{"formula": "Nb4AlC3", "sg": "P63/mmc", "xc": "DFT-PBE", "volume of the conventional unit cell (Z = 2) [Å³]": 208.2, "volume per atom [Å³]": 13.01}
{"formula": "Cs4CdPb3Br12", "sg": "Im-3m", "xc": "LAK", "conventional cell volume (40 atoms) [Å³]": 1626}
{"formula": "AgHg2InSe2S2", "sg": "Cm", "xc": "DFT-HSE06", "volume of the conventional unit cell (16 atoms) [Å³]": 433.2}
{"formula": "KGaOSe", "sg": "Pmm2", "xc": "DFT (LDA)", "volume of the unit cell (Z = 1) [Å³]": 86.25, "volume per atom [Å³]": 21.56}
{"formula": "Zr2VS4Te2", "sg": "Cm", "xc": "r2SCAN+D3(BJ)", "cell volume V [Å³]": 446.5, "number of formula units Z": 2}
{"formula": "PaNiAg4", "sg": "P21/m", "xc": "DFT-r2SCAN", "cell volume (24 atoms) [Å³]": 427.7}
{"formula": "LiLaSb2", "sg": "P4/nmm", "xc": "r2SCAN+rVV10", "cell volume (Z = 2) [Å³]": 212.6}
{"formula": "ScAlBN3", "sg": "P3m1", "xc": "DFT-PBEsol", "unit-cell volume (Z = 1) [Å³]": 60.69}
{"formula": "rubidium hexafluorocobaltate(III) (Rb3CoF6)", "sg": "P2_1/c", "xc": "r2SCAN+U", "volume of the unit cell (Z = 2) [Å³]": 365.6}
{"formula": "Zn6S4TeSe", "sg": "R3", "xc": "DFT-PBEsol", "volume of the unit cell (hexagonal axes) [Å³]": 756.3, "number of formula units Z": 3}
{"formula": "Mo3Rh4", "sg": "Immm", "xc": "DFT-r2SCAN", "conventional cell volume [Å³]": 201.6, "number of atoms in the cell": 14, "volume per atom [Å³]": 14.40}
{"formula": "In3AlP2As2", "sg": "Cmm2", "xc": "DFT (LDA)", "cell volume [Å³]": 396.8, "number of formula units Z": 2, "volume per atom [Å³]": 24.80}
{"formula": "Ho3Cu3Sb4", "sg": "I-43d", "xc": "DFT-r2SCAN", "unit-cell volume [Å³]": 860.4, "number of formula units Z": 4}
{"formula": "NaLi2YAs2", "sg": "P-3m1", "xc": "SCAN", "cell volume V [Å³]": 113.2, "number of atoms in the cell": 6}
{"formula": "InGa2AlP4", "sg": "Pm", "xc": "DFT-HSE06", "unit cell volume [Å³]": 173.6, "number of formula units Z": 1}
{"formula": "lithium superoxide (LiO2)", "sg": "P4_2/mnm", "xc": "DFT-HSE06", "cell volume (6 atoms) [Å³]": 60.35}
{"formula": "Hf2ZrTi2Os5Ir5Al5", "sg": "I-4m2", "xc": "DFT-r2SCAN", "unit cell volume [Å³]": 596.0, "number of formula units Z": 2, "volume per atom [Å³]": 14.90}
{"formula": "schreibersite (triiron phosphide)", "xc": "PBE+D3", "unit cell volume [Å³]": 345.6, "number of atoms in the cell": 32}
{"formula": "NbW3Se8", "sg": "Pmm2", "xc": "optB88-vdW", "volume of the unit cell (12 atoms) [Å³]": 262.1}
{"formula": "CoPtGeSi3", "sg": "R3m", "xc": "DFT-r2SCAN", "cell volume (hexagonal axes) [Å³]": 263.9, "number of formula units Z": 3}
{"formula": "YHfZrTi", "sg": "Cm", "xc": "DFT-PBE", "unit cell volume [Å³]": 377.0, "number of atoms in the cell": 16, "volume per atom [Å³]": 23.57}
{"formula": "K3Pr2DyTe6", "sg": "C2/m", "xc": "r2SCAN+rVV10", "conventional cell volume [Å³]": 877.0, "number of formula units Z": 2}
{"formula": "PbMgO2", "sg": "P4/nmm", "xc": "PBE+D3", "volume of the conventional unit cell (8 atoms) [Å³]": 117.2, "volume per atom [Å³]": 14.65}
{"formula": "Al7PSb6", "sg": "I-4m2", "xc": "DFT-HSE06", "unit cell volume (Z = 2) [Å³]": 781.8, "volume per atom [Å³]": 27.92}
{"formula": "Al3PAsSb", "sg": "Imm2", "xc": "PET-OMat-S (machine-learned potential)", "unit-cell volume (12 atoms) [Å³]": 295.6}
{"formula": "Eu2GeS4", "sg": "P2_1/m", "xc": "DFT-r2SCAN", "unit-cell volume [Å³]": 341.3, "number of atoms in the cell": 14}
{"formula": "Ba2Y2O5", "sg": "C2/m", "xc": "DFT-PBEsol", "cell volume V [Å³]": 304.9, "number of atoms in the cell": 18}
{"formula": "Sr3TiSiO7", "sg": "I4mm", "xc": "MACE-MPA-0+D3(BJ) (machine-learned potential)", "unit cell volume [Å³]": 290.8, "number of formula units Z": 2, "volume per atom [Å³]": 12.11}
{"formula": "Pd3CuGa2", "sg": "Ibam", "xc": "MACE-MPA-0 (machine-learned potential)", "unit cell volume [Å³]": 363.7, "number of formula units Z": 4, "volume per atom [Å³]": 15.15}
{"formula": "CoSnO4", "sg": "P2/c", "xc": "r2SCAN+U+rVV10", "volume of the conventional unit cell [Å³]": 121.7, "number of atoms in the cell": 12, "volume per atom [Å³]": 10.14}
{"formula": "elemental bismuth (Bi)", "sg": "C2/m", "xc": "MACE-MPA-0 (machine-learned potential)", "volume of the conventional unit cell [Å³]": 139.3, "number of atoms in the cell": 4, "volume per atom [Å³]": 34.84}
{"formula": "Li2Ca", "sg": "P6/mmm", "xc": "DFT-PBE", "unit cell volume (3 atoms) [Å³]": 86.61}